{"formula": "tetragonal CaSc2Ni", "sg": "P4/mmm, No. 123", "xc": "PBEsol", "volume of the conventional unit cell (Z = 1) [Å³]": 90.52}
{"formula": "stannite-type copper cobalt tin sulfide", "xc": "PBEsol", "remark": "not the ground state", "cell volume (16 atoms) [Å³]": 298.5}
{"formula": "monoclinic RuAs4", "sg": "P21/c, No. 14", "xc": "r2SCAN", "unit-cell volume [Å³]": 188.8, "number of atoms in the cell": 10}
{"formula": "trigonal Li2TiN2", "sg": "P-3m1, No. 164", "xc": "LDA", "cell volume (5 atoms) [Å³]": 41.82}
{"formula": "orthorhombic TlAuO2", "sg": "Imma, No. 74", "xc": "r2SCAN", "conventional cell volume [Å³]": 258.6, "number of atoms in the cell": 16}
{"formula": "orthorhombic Mn14FeSn", "sg": "Amm2, No. 38", "xc": "SevenNet-0 (machine-learned potential)", "unit cell volume [Å³]": 365.7, "number of atoms in the cell": 32}
{"formula": "tetragonal Sc2HfCu", "sg": "P4/mmm, No. 123", "xc": "MACE-MPA-0 (machine-learned potential)", "volume of the unit cell (4 atoms) [Å³]": 79.85}
{"formula": "hexagonal Y3IrGa5", "sg": "P-62m, No. 189", "xc": "r2SCAN", "unit cell volume [Å³]": 177.2, "number of atoms in the cell": 9}
{"formula": "cubic CuFe2Si", "sg": "Fm-3m, No. 225", "xc": "LDA", "unit cell volume (Z = 4) [Å³]": 165.8}
{"formula": "rhombohedral CeTi", "sg": "R-3m, No. 166", "xc": "PBEsol", "unit cell volume (hexagonal axes) [Å³]": 123.8, "number of atoms in the cell": 6}
{"formula": "orthorhombic MgAg3Ga2", "sg": "Cmmm, No. 65", "xc": "r2SCAN", "cell volume [Å³]": 206.2, "number of atoms in the cell": 12}
{"formula": "orthorhombic SiSSe", "sg": "Ima2, No. 46", "xc": "rVV10", "remark": "doubtful: it relaxed to a cell whose proportions differ from the given one's by over 8%", "unit cell volume (Z = 4) [Å³]": 318.1}